DFT results

IrPt$_2$AgAl$_4$ in Pmmm, orthorhombic by MACE-MPA-0 (machine-learned potential) → unit-cell volume (Z = 1) 117.4 Å³, volume per atom 14.68 Å³
ScAlO$_3$ in R3m, rhombohedral by r2SCAN → unit-cell volume (hexagonal axes, Z = 3) 155.5 Å³
Nb2SiP in P4mm by r²SCAN+D3(BJ)-ATM → unit-cell volume 62.35 Å³, number of atoms in the cell 4
K$_2$Na$_2$WO$_5$ in C2/c, monoclinic by r2SCAN → unit-cell volume 655.6 Å³, number of atoms in the cell 40, volume per atom 16.39 Å³
Sc$_2$GeS in I$\bar{4}$2d, tetragonal by r2SCAN → unit-cell volume 425.2 Å³, number of atoms in the cell 16
Zr4Mo5Fe3 in C2/m by PBE → unit-cell volume (Z = 2) 405.2 Å³
Ca3PbSe4 in Pmmm by r²SCAN+rVV10 → unit-cell volume 213.9 Å³, number of atoms in the cell 8, volume per atom 26.74 Å³
TiTa$_2$C$_2$ in P$\bar{3}$m1, trigonal by r2SCAN → unit-cell volume 62.35 Å³, number of formula units Z 1
HfSnS2Se2 in Pm by PBE+D3(BJ) → unit-cell volume (Z = 1) 143.3 Å³, volume per atom 23.89 Å³
CrAs$_2$ in P$\bar{6}$m2, hexagonal by WC → unit-cell volume 50.60 Å³, number of formula units Z 1
SnGe4O9 in C2 by r²SCAN+rVV10 → unit-cell volume (28 atoms) 353.8 Å³
GeSi2 in P-3m1 by PBE → unit-cell volume (Z = 2) 129.2 Å³, volume per atom 21.54 Å³